Calculations on tetragonal Ag2Mg6Ba in P4/mmm with DFT (r2SCAN) yield an enthalpy of formation of -0.1 eV atom⁻¹. Calculations on tetragonal V2SrAs2 in I4/mmm with DFT (r2SCAN) yield an imaginary part of the dielectric constant due to interband transitions at 3 eV of 9.9 and an imaginary part of the dielectric constant due to interband transitions at 5 eV of 9.2. With r²SCAN+U, we obtain for triclinic WCrMg2O6 in P1 an elastic stiffness C24 of 0.6 GPa, an elastic stiffness C25 of 1.9 GPa, an elastic stiffness C26 of -8.0 GPa, an elastic stiffness C34 of -1.2 GPa, an elastic stiffness C35 of 3.2 GPa and an elastic stiffness C36 of -0.7 GPa. With DD-RSH-CAM, we obtain for a Li_Hg center in cubic HgMg3Te4 in P-43m (remark: further charges may be stable) a (+/-) defect level above the top of the valence band of 0.39 eV and a (+/-) defect level below the bottom of the conduction band of 2.12 eV. With hybrid DFT (HSE06), we obtain for orthorhombic Cs3SI in Pnma a theoretical bandgap energy of 2.1 eV. Calculations on amorphous 40.8Al2O3·33.3ZrO2·14.2K2O·11.7B2O3 with r²SCAN+rVV10 (remark: a learned potential made the glass) yield an average Al Born effective charge Z* of 2.67 e, an average B Born effective charge Z* of 2.16 e, an average K Born effective charge Z* of 1.23 e, an average O Born effective charge Z* of -1.89 e and an average Zr Born effective charge Z* of 4.35 e. With r²SCAN+D3(BJ), we obtain for KrF2 in Fm-3m a volume of 18 Å^3/atom. Calculations on a zinc oxide (11-20)/AlGaAs2(112) [zincblende (110)] heterostructure with r²SCAN+rVV10 with HSE06 band edges yield a ΔEv (ZnO relative to AlGaAs2) of -1.41 eV and a ΔEc (ZnO relative to AlGaAs2) of -0.637 eV. With DFT (r2SCAN), we obtain for tetragonal Sn3Nb4Ti4 in I4/mmm an elastic stiffness C11 of 190 GPa, an elastic stiffness C12 of 127 GPa, an elastic stiffness C13 of 99.0 GPa, an elastic stiffness C33 of 233 GPa, an elastic stiffness C44 of 65.6 GPa and an elastic stiffness C66 of 73.5 GPa. With G0W0+BSE, we obtain for trigonal K3ClBr2 in P-3m1 an EB of the lowest-lying direct exciton of 0.982 eV, a spectral position of the lowest-energy bright exciton of 6.648 eV and a BSE refractive index at 589 nm of 1.617. Calculations on a Mo_Ca center in scheelite-type MoCaO4 in I41/a with hybrid DFT (HSE06) yield a no-phonon line energy for hole trapping by the defect in charge state +1 of 2.62 eV, a Franck-Condon shift dFC for capture of a hole by a center of charge +1 of 1.08 eV, an average phonon energy for hole capture in charge state +1 of 73 meV, a classical activation energy for non-radiative capture of a hole by the defect with charge +1 of 0.55 eV, a PL band maximum ħω_max for radiative capture of a VBM hole in charge state +1 of 1.54 eV and a free-to-bound emission linewidth at 300 K (hole capture in charge state +1) of 0.70 eV. With DFT (r2SCAN), we obtain for a neutral v_C center in 211 MAX phase AlTa2C (C-rich) a formation energy without structural relaxation of 2.16 eV and a total magnetic moment change ΔM of 0.0 Bohr magnetons. With DFT (r2SCAN), we obtain for Zr5Si4 in P63/mcm an imaginary part of the dielectric constant due to interband transitions at 0.5 eV of 44, an imaginary part of the dielectric constant due to interband transitions at 0.75 eV of 30, an imaginary part of the dielectric constant due to interband transitions at 1 eV of 27, an imaginary part of the dielectric constant due to interband transitions at 1.25 eV of 22, an imaginary part of the dielectric constant due to interband transitions at 1.5 eV of 21 and an imaginary part of the dielectric constant due to interband transitions at 2 eV of 21. With PET-OMat-S+D3(BJ) (machine-learned potential), we obtain for a neutral v_Na center (site 2 of 2) in orthorhombic Na3Sr2CaSb2Bi in Amm2 (36-atom cell, from the pure elements) a formation energy of 1.2 eV. Calculations on hexagonal KPb2C2O6F in P63/mmc with r²SCAN+rVV10 yield an avg. on-site spring constant k of K of 62 N/m, an avg. on-site spring constant k of Pb of 93 N/m, an avg. on-site spring constant k of C of 866 N/m, an avg. on-site spring constant k of O of 367 N/m and an avg. on-site spring constant k of F of 52 N/m. Calculations on orthorhombic Au4Pt3Sr2 in Fmmm with DFT (r2SCAN) yield a theoretical bandgap energy of 0.0 eV. With DFT (r2SCAN), we obtain for full-Heusler TiCo2Si a density of states at the Fermi level of 0.20 per eV per atom. With DFT (r2SCAN), we obtain for ZrTa6Sn6 in P6/mmm an enthalpy of formation of -0.2 eV atom⁻¹. Calculations on monoclinic HgTlBr3 in P21/m with r²SCAN+rVV10 yield an effective electron mass along a* of 0.48 m_0, an electron effective mass along the b axis of 0.60 m_0 and a me* along c of 1.0 m_0. Calculations on Ag6Cu6Sb4SeS12 in I-43m with DFT (r2SCAN) yield a magnetic moment of 0.1 μB per atom. Calculations on a N_O center in trigonal SnSrTeO6 in P312 (in the growth that favours it most) with r²SCAN with HSE06 band edges yield a ΔHf (EF = E_VBM + Eg/2) of 4.20 eV. Calculations on cubic AlPt2V in Fm-3m with DFT (r2SCAN) yield a density of 13.11 g/cm³, an average nearest-neighbour interatomic distance of 2.680 Å, an a of 6.190 Å and a Pt-site bond length averaged over the 8 nearest neighbours of 2.680 Å. With hybrid DFT (HSE06), we obtain for tetragonal In2PSb in I-42d a volume of 30 Å^3/atom. Calculations on orthorhombic CuGe2As3 in Imm2 with DFT (r2SCAN) yield a Ge quadrupolar coupling magnitude of 20.5 MHz and a highest Ge NQR frequency of 3.39 MHz.